Computed values

D022 VPt3 (No. 139), -1.5% equibiaxial strain in (100) by PBEsol+DMFT → electronic specific heat coefficient 15.096 mJ/(mol K²)
IrCu3 (R-3m) by r2SCAN → formation energy relative to the convex hull 53 meV atom⁻¹, cohesive energy per atom 4.65 eV per atom, total density of states (TDOS) at E_F 0.51 per eV per atom, band value of the electronic specific heat coefficient 4.76 mJ/(mol K²), volumetric mass density 12.8 g/cc, formation energy E_f calculated with spin–orbit coupling (SOC) 0.043 eV per atom
ReOF2 (No. 12) by r²SCAN+rVV10 → formation energy relative to the convex hull 61 meV atom⁻¹, cohesive energy per atom 5.15 eV per atom, total density of states (TDOS) at E_F 0.16 per eV per atom, band value of the electronic specific heat coefficient 1.48 mJ/(mol K²), volumetric mass density 7.33 g/cc, formation energy E_f calculated with spin–orbit coupling (SOC) -1.983 eV per atom
PtPdCo3 (Imm2) by PBEsol+DMFT → electronic specific heat coefficient 98.40 mJ/(mol K²)